Calculated properties

- CaLaAgTe3 (space group P21/m): DFT (PBEsol) cell volume 362.5 Å³, number of atoms in the cell 12, volume per atom 30.21 Å³
- PbSn2S2Se (space group Cmc21): DFT (PBEsol) unit-cell volume (24 atoms) 623.8 Å³
- Ba4MgTa10O30 (space group Imm2): DFT (r2SCAN) unit cell volume (90 atoms) 1210 Å³, volume per atom 13.45 Å³
- LaBiO2S (space group P21/m): DFT-LDA volume of the conventional unit cell (Z = 2) 192.2 Å³
- HfTi2O6 (space group P-31m): DFT (r2SCAN) volume of the conventional unit cell (Z = 1) 98.55 Å³
- SiTe (space group R3m): DFT (r2SCAN) volume of the unit cell (hexagonal axes, Z = 3) 151.8 Å³, volume per atom 25.30 Å³
- SrZnO2 (space group P3121): DFT (r2SCAN) unit cell volume (12 atoms) 182.1 Å³, volume per atom 15.18 Å³
- TaTiN2 (space group P4/mmm): PET-OMat-S (machine-learned potential) volume of the conventional unit cell 41.03 Å³, number of atoms in the cell 4